Calculated properties

At the r²SCAN+rVV10 level, triclinic C₁₉H₁₁NO₃ (P1̄) shows a m*h,a of 4.0 m_0. According to r²SCAN+rVV10, monoclinic BaAgSbSe₃ (P2₁/m) has an effective hole mass parallel to b of 0.51 m_0, an effective hole mass along a direction 2° from the a axis of 3.3 m_0 and a hole effective mass at 2 degrees from the direction perpendicular to the ab plane of 40 m_0. According to r2SCAN meta-GGA, triclinic CaZn₂Ti₈O₁₉ (P1) has a mh* (8° from b*) of 11 m_0, a hole effective mass along a direction 8° from [101] of 15 m_0 and a hole effective mass along a direction 2° from [101̄] of 40 m_0. At the r2SCAN meta-GGA level, tetragonal CaCe₂PN₅ (I4/mcm) shows a hole effective mass in the ab plane of 0.60 m_0 and an effective hole mass along the crystallographic c axis of 0.61 m_0. According to r²SCAN+U, triclinic MgCrP₂O₇ (P1̄) has an effective hole mass along the crystallographic c axis of 5.3 m_0. At the r²SCAN+rVV10 level, rhombohedral K₂TlBiCl₆ (R3) shows a hole effective mass in the ab plane of 0.62 m_0 and an effective hole mass along the crystallographic c axis of 0.72 m_0. At the r2SCAN meta-GGA level, monoclinic Hf₃O₃N₂ (Cm) shows an effective hole mass parallel to b of 0.69 m_0 and a hole effective mass along a direction 18° from [101̄] of 1.7 m_0. At the r2SCAN meta-GGA level, monoclinic Ag₂HfF₆ (P2₁/c) shows an effective hole mass parallel to b of 5.8 m_0 and an effective hole mass along a direction 11° from the a axis of 33 m_0. At the r2SCAN meta-GGA level, monoclinic K₅H₃F₂ (C2/m) shows an effective hole mass along a direction 11° from the a axis of 2.0 m_0, an effective hole mass parallel to b of 2.3 m_0 and a hole effective mass at 11 degrees from the direction perpendicular to the ab plane of 4.6 m_0. According to r²SCAN+rVV10, WMoTe2Se2 (P-3m1) has a hole effective mass in the ab plane of 0.91 m_0. At the r²SCAN+rVV10 level, orthorhombic RbKS (Pnma) shows an effective hole mass parallel to b of 1.6 m_0, a m*h,a of 5.9 m_0 and an effective hole mass along the crystallographic c axis of 9.4 m_0. At the r²SCAN+rVV10 level, Pr2TeS2 (P-3m1) shows a hole effective mass in the ab plane of 0.69 m_0 and an effective hole mass along the crystallographic c axis of 0.47 m_0. According to r²SCAN+U, triclinic Bi₁₇W₃O₃₃ (P1) has a hole effective mass along a direction 6° from [11̄0] of 1.9 m_0, a hole effective mass along a direction 12° from [111] of 10 m_0 and a hole effective mass along a direction 10° from [111̄] of 24 m_0. According to r²SCAN+rVV10, monoclinic L-histidine (C₆H₉N₃O₂) has a m*h,a of 2.5 m_0 and an effective hole mass parallel to b of 2.6 m_0. According to r²SCAN+U+rVV10, monoclinic RbCoMoCl₆ (C2) has an effective hole mass along a direction 8° from the a axis of 2.6 m_0, an effective hole mass parallel to b of 4.2 m_0 and a hole effective mass at 8 degrees from the direction perpendicular to the ab plane of 7.9 m_0. According to r2SCAN meta-GGA, monoclinic trizinc divanadate (Zn₃V₂O₈) (C2/c) has an effective hole mass along a direction tilted 7° from the normal to the b–c plane of 3.3 m_0, a mh* (7° from c) of 3.9 m_0 and an effective hole mass parallel to b of 11 m_0. According to r²SCAN+rVV10, rhombohedral Fr₅AgSb₂ (R3̄m) has a hole effective mass in the ab plane of 0.81 m_0 and an effective hole mass along the crystallographic c axis of 0.88 m_0. At the r2SCAN meta-GGA level, Ba3AgF7 (Cmcm) shows an effective hole mass along the crystallographic c axis of 1.8 m_0. According to r²SCAN+rVV10, orthorhombic Nb(S₂)(P₂S₆) (Cmce) has a m*h,a of 9.7 m_0 and an effective hole mass parallel to b of 23 m_0. At the r2SCAN meta-GGA level, monoclinic LiLa₂TcO₆ (P2₁/c) shows an effective hole mass parallel to b of 3.9 m_0, an effective hole mass along a direction 8° from the a axis of 4.3 m_0 and a hole effective mass at 8 degrees from the direction perpendicular to the ab plane of 25 m_0. At the r²SCAN+rVV10 level, rhombohedral TlPaCl₆ (R3̄) shows a hole effective mass in the ab plane of 4.7 m_0 and an effective hole mass along the crystallographic c axis of 2.3 m_0. According to r²SCAN+U+rVV10, monoclinic Fe₂VBr₈ (C2/m) has an effective hole mass along the crystallographic c axis of 2.3 m_0 and an effective hole mass parallel to b of 9.3 m_0. According to r²SCAN+rVV10, CsAlH (R-3m) has a hole effective mass in the ab plane of 0.39 m_0 and an effective hole mass along the crystallographic c axis of 5.8 m_0. According to r²SCAN+rVV10, monoclinic LiSrBrCl₂ (P2₁/m) has an effective hole mass parallel to b of 2.3 m_0, a hole effective mass along a direction 5° from [101̄] of 2.7 m_0 and a hole effective mass along a direction 5° from [101] of 5.9 m_0. According to r²SCAN+rVV10, trigonal CsLiZrBr₆ (P3̄1c) has a hole effective mass in the ab plane of 4.2 m_0. According to r²SCAN+rVV10, rhombohedral PbInCl₃ (R3̄) has a hole effective mass in the ab plane of 4.8 m_0 and an effective hole mass along the crystallographic c axis of 2.4 m_0. According to r²SCAN+rVV10, Cs3Tm3NpS8 (R-3m) has a hole effective mass in the ab plane of 6.1 m_0 and an effective hole mass along the crystallographic c axis of 40 m_0. At the r²SCAN+U+rVV10 level, monoclinic RbYCo₂Cl₈ (C2/m) shows an effective hole mass along a direction tilted 13° from the normal to the b–c plane of 9.8 m_0, an effective hole mass parallel to b of 15 m_0 and a mh* (13° from c) of 32 m_0. According to r2SCAN meta-GGA, trigonal CaSn(PO₄)₂ (P3̄) has a hole effective mass in the ab plane of 5.0 m_0 and an effective hole mass along the crystallographic c axis of 2.6 m_0. According to r²SCAN+U, Ni₂CoO₂(BO₃) ludwigite has an effective hole mass parallel to b of 1.1 m_0, a m*h,a of 2.8 m_0 and an effective hole mass along the crystallographic c axis of 3.2 m_0. According to r²SCAN+U+rVV10, monoclinic Cr₃O₈ (C2/m) has an effective hole mass along a direction tilted 2° from the normal to the b–c plane of 3.8 m_0, an effective hole mass parallel to b of 7.2 m_0 and a mh* (2° from c) of 50 m_0. According to r2SCAN meta-GGA, orthorhombic Ba₃AlO₄F (Pnma) has an effective hole mass parallel to b of 1.9 m_0, an effective hole mass along the crystallographic c axis of 5.3 m_0 and a m*h,a of 18 m_0.